First-principles data

Formula & Space group & System & Method & Remark & Result & experimental value \\
\hline
amorphous LaAlO$_{3}$ & - & Ta-on-La substitution (Ta$_{La}$), mean across sites & HSE06 & this method missed its lab check; a learned potential made the glass; only 1 of 6 sites gave a value & vertical level position in the gap measured from E$_{V}$, charge change 0 to -1 5.65 eV; energy separation from the vertical 0 → -1 level up to the conduction band edge -0.35 eV & - \\
Pd4Se & P-421c & - & r²SCAN & - & calculated bandgap 0.00 eV & band gap 0 eV (a metal, no gap) \\
monoclinic SrPtGeO$_{5}$ & C2/c & - & r2SCAN with spin–orbit coupling & The undoped crystal's own electrons and holes change the coefficient by 10 μV/K or more up to 10¹⁹ per cm³ at 600 K and up to 10²⁰ at 900 K, and the second set's often at heavier doping and lower temperature too. Those values, of which some even have their sign reversed, hang on the gap, and on giving electrons and holes the same relaxation time. r2SCAN usually makes a gap too narrow. HSE06 gives these bands a gap of 1.90 eV & conductivity-to-relaxation-time ratio (undoped, most conductive direction, 600 K) 0.042 ×10¹⁸ per Ω m s; conductivity-to-relaxation-time ratio (undoped, most conductive direction, 900 K) 0.48 ×10¹⁸ per Ω m s; undoped σ/τ along the second-best conducting axis at 600 K 0.031 ×10¹⁸ per Ω m s; undoped σ/τ along the second-best conducting axis at 900 K 0.34 ×10¹⁸ per Ω m s; σ$_{3}$/τ (undoped, 600 K) 0.029 ×10¹⁸ per Ω m s; σ$_{3}$/τ (undoped, 900 K) 0.31 ×10¹⁸ per Ω m s & - \\
tetragonal Cd$_{4}$BeSe$_{5}$ & I-4 & - & r2SCAN+rVV10 & - & energy separation between the two highest valence bands 0.00 eV & - \\
monoclinic ZrO$_{2}$ & - & N-on-O substitution (N$_{O}$), site multiplicity 4, Wyckoff letter e, coordinates 0.43 0.17 0.66 & r2SCAN with HSE06 band edges & further charges may be stable & number of unpaired spins in charge state +3 0.00; number of unpaired spins in charge state +2 1; number of unpaired spins in charge state +1 0.00; number of unpaired spins in charge state 0 1; number of unpaired spins in charge state -1 0.00 & - \\
trigonal LiMnFeF$_{6}$ & P321 & - & r2SCAN+U and HSE06 & signs depend on the cell's orientation & piezoelectric constant d11 1.5 pC/N; piezoelectric constant d14 6.3 pC/N & - \\
orthorhombic K$_{2}$C$_{3}$O$_{3}$N$_{3}$H & Cmcm & - & r²SCAN & - & modulus of elasticity in shear 15.0 GPa; Young's modulus 39.3 GPa; Poisson coefficient 0.31; density 2.30 g/cm^3; bulk modulus (K) 29.6 GPa; A$_{U}$ 6.4 & - \\
orthorhombic K$_{2}$Pd$_{3}$S$_{4}$ & Fddd & - & r²SCAN & - & mean on-site interatomic force constant (IFC) for K 17 N/m; mean on-site interatomic force constant (IFC) for Pd 188 N/m; mean on-site interatomic force constant (IFC) for S 130 N/m & - \\
monoclinic Co$_{2}$TeO$_{3}$ & C2/c & evaluated at temperature T = 600 K & r2SCAN+U & - & percentage ratio of third-order to harmonic forces under classical thermal sampling 26; percentage share of four-phonon interactions in the scattering of heat-conducting phonons 16; tunnelling contribution as a percentage of thermal conductivity 16 & - \\
rhombohedral Mg$_3$WO$_6$ & R-3 & Sm incorporated on the Mg sublattice & r2SCAN with HSE06 band edges & further charges may be stable & ZPL energy for hole capture by the 0 charge state 3.61 eV; reorganisation energy λ for hole capture by a centre of charge 0 0.98 eV; mean energy of the phonons coupled to hole capture by a centre of charge 0 80 meV; lower bound on the HR factor for hole capture at charge 0 12.3; classical energy barrier for hole capture by multiphonon emission at charge 0 1.75 eV; emission peak energy for radiative hole capture in charge state 0 2.63 eV & - \\
Nb2MoGe6 & C222 & - & r²SCAN & - & E$_{f}$ -0.23 eV atom⁻¹ & - \\
monoclinic Pd$_{5}$Se$_{2}$ & C2/c & - & r²SCAN & - & modulus of elasticity in shear 25.6 GPa; Young's modulus 72.1 GPa; Poisson coefficient 0.41; density 9.97 g/cm^3; bulk modulus (K) 127 GPa; A$_{U}$ 0.83 & - \\
(010)-oriented orthorhombic LaNiGa$_{2}$ surface & Cmmm & Ga termination above La & r²SCAN & - & shift of the outer Ga atoms toward the vacuum, relative to the slab midplane -0.19 angstrom & - \\
MgAl$_{2}$O$_{4}$ (100) [Fd-3m] on an InP (100) [F-43m] substrate, coincidence cell 2 & - & - & r2SCAN+rVV10 with HSE06 band edges & - & barrier height for holes going from MgAl$_{2}$O$_{4}$ to InP -3.11 eV; barrier height for electrons going from InP to MgAl$_{2}$O$_{4}$ 2.78 eV & - \\
rhombohedral Na$_{4}$Y$_{3}$ScTe$_{8}$ & R-3m & - & r2SCAN+rVV10 & - & mean Bader effective charge Q$_{B}$ of Na 0.85 e; mean Bader effective charge Q$_{B}$ of Y 1.87 e; mean Bader effective charge Q$_{B}$ of Sc 1.73 e; mean Bader effective charge Q$_{B}$ of Te -1.35 e & - \\
triclinic Ga$_{3}$P$_{3}$Te$_{4}$Se$_{2}$ & P-1 & - & PET-OMAD-S (machine-learned potential) & - & lowest zone-centre optic mode frequency (negative when imaginary) -81.41 cm^-1 & - \\
orthorhombic Zn$_{2}$GaO$_{2}$N & Cmc2$_{1}$ & - & r²SCAN & - & relative change in cell parameter a (%) for a relative volume change of 1% 0.35; Δb/b (%) per 1% ΔV/V 0.33; linear strain along c (%) per 1% increase in volume 0.32 & - \\
P21/m TaSe3(001) on F-43m InP(110) & - & - & r2SCAN+rVV10 with HSE06 band edges & this method failed a lab check: a barrier's change between two metals on one substrate & barrier height Φ$_{Bn}$ 0.25 eV; barrier height Φ$_{Bp}$ 1.13 eV & - \\
cubic BaFeO3 & Pm-3m & - & r2SCAN+U & - & EFG V$_{zz}$ (Ba) 0.00 ×10²¹ V/m²; EFG V$_{zz}$ (Fe) 0.00 ×10²¹ V/m²; EFG V$_{zz}$ (O) 13.6 ×10²¹ V/m²; EFG asymmetry parameter η at the O site 0.00; abs(C$_{Q}$) for O 8.45 MHz; highest O NQR frequency 2.53 MHz & - \\
monoclinic Ni$_{2}$GaAs & P2$_{1}$/c & - & r²SCAN & - & ε′(633 nm) -0.45; imaginary permittivity ε″ at 633 nm 21 & - \\
tetragonal ZnMnGa$_{4}$Se$_{8}$ & P-4 & temperature: 300 & Boltzmann equation in PBEsol & without scattering by spins & PBEsol-BTE ⟨κ$_{lat}$⟩ at 300 K 5.30 W/m-K; lowest directional κ$_{L}$ at 300 K from the PBEsol phonon Boltzmann transport equation 4.81 W/m-K; ratio of κ$_{ph}$ in the most conductive direction to that in the least conductive (300 K, Boltzmann equation, PBEsol) 1.30 & - \\
Sn2Se3S & P-1 & - & HSE06 & - & calculated bandgap 1.11 eV & - \\
orthorhombic ordered YIn$_{2.5}$Ga$_{0.5}$ & Pbam & - & r²SCAN & - & imaginary dielectric function ε$_{2}$ (interband only) at 3 eV 11; imaginary dielectric function ε$_{2}$ (interband only) at 5 eV 7.2 & - \\
rhombohedral AgPbP & R3m & - & LDA & - & mean atomic volume 27.7 Å³ per atom & - \\